Simulation summary

We ran r2SCAN+rVV10 on a-Sb21Se79 and found that its harmonic heat capacity (100 K) is 0.214 J/(g K), its harmonic heat capacity (150 K) is 0.246 J/(g K), its harmonic heat capacity (200 K) is 0.261 J/(g K), its harmonic heat capacity (250 K) is 0.268 J/(g K), its harmonic heat capacity (300 K) is 0.273 J/(g K) and its harmonic heat capacity (400 K) is 0.277 J/(g K).

We ran r2SCAN+rVV10 with HSE06 band edges on monoclinic LuNbO4(010) covered by HfO2(100) [Pca21] and found that its valence offset (film less substrate) is 0.122 eV and its conduction offset (film less substrate) is 0.960 eV.